Crystal  Symmetry  Case  Functional  Result
LaYCo  Immm  -  DFT (r2SCAN)  modulus of rigidity (G) 18 GPa; E-modulus 46 GPa
CuSiPSe  R3m  -  r2SCAN+rVV10  modulus of rigidity (G) 38 GPa; E-modulus 101 GPa
NdGa  Cmcm  NSP calculation  DFT (r2SCAN)  modulus of rigidity (G) 28.9 GPa; E-modulus 74.4 GPa
Ba2CuGeSi2  Fmmm  -  DFT (r2SCAN)  modulus of rigidity (G) 42 GPa; E-modulus 102 GPa
BaCrF4  C2/m  -  r2SCAN+U  modulus of rigidity (G) 18.3 GPa; E-modulus 47.5 GPa; transverse contraction ratio 0.30; density ρ 4.18 g/cm³; bulk modulus of elasticity 36.3 GPa; A^U 1.7
Ca7AgV8O16  C2  -  DFT (r2SCAN)  modulus of rigidity (G) 89 GPa; E-modulus 224 GPa
Y3GaS  Cmcm  -  r2SCAN+rVV10  modulus of rigidity (G) 38.5 GPa; E-modulus 98.1 GPa; transverse contraction ratio 0.28; density ρ 4.93 g/cm³; bulk modulus of elasticity 72.6 GPa; A^U 0.67
CaLaFeWO6  P1  -  r2SCAN+U  modulus of rigidity (G) 56 GPa; E-modulus 151 GPa
BaAlGe  P-6m2  -  DFT (r2SCAN)  modulus of rigidity (G) 37.8 GPa; E-modulus 89.9 GPa; transverse contraction ratio 0.19; density ρ 4.61 g/cm³; bulk modulus of elasticity 47.4 GPa; A^U 0.11
LaMg3Ni  P21/m  -  DFT (r2SCAN)  modulus of rigidity (G) 17.4 GPa; E-modulus 46.4 GPa; transverse contraction ratio 0.33; density ρ 3.96 g/cm³; bulk modulus of elasticity 45.7 GPa; A^U 3.1
Ca3LaMg8  R3m  -  DFT (r2SCAN)  modulus of rigidity (G) 22.4 GPa; E-modulus 54.9 GPa; transverse contraction ratio 0.22; density ρ 2.22 g/cm³; bulk modulus of elasticity 33.0 GPa; A^U 0.35
Ni4CuSb  C2/m  -  DFT (r2SCAN)  modulus of rigidity (G) 63.3 GPa; E-modulus 171 GPa; transverse contraction ratio 0.35; density ρ 9.65 g/cm³; bulk modulus of elasticity 187 GPa; A^U 0.79